Compound	Symmetry	Theory	Magnetization M [μB/atom]
intermetallic TiWCuNi	F$\bar{4}$3m	DFT (PBEsol)	0.1
Bi1 I1 O2 Ra1	I4$_{1}$/amd	r2SCAN+rVV10	0.0
C3 Cl1 N1 O4	P3m1	r2SCAN+D4	0.0
As2 S1 Sr3	P$\bar{6}$2m	DFT (PBE)	0.0
cesium metatitanate (Cs$_{2}$TiO$_{3}$)	Cmcm	DFT (PBE)	0.0
potassium copper fluoride (KCuF$_{4}$)	Immm	DFT (r2SCAN)	0.0
tetragonal lutetium oxyhydroxide	-	hybrid DFT (HSE06)	0.0
vanadium oxide (V$_{4}$O$_{5}$)	I4/m	DFT (r2SCAN)	0.0
C1 K1 O2 Zr2	P$\bar{3}$m1	DFT (r2SCAN)	0.0
Li2B2O5	C2	r2SCAN+rVV10	0.0
intermetallic Co$_{3}$Au	Pm$\bar{3}$m	DFT (r2SCAN)	1.4
Hg1 Po2 Ra1	I4/mcm	r2SCAN+rVV10	0.0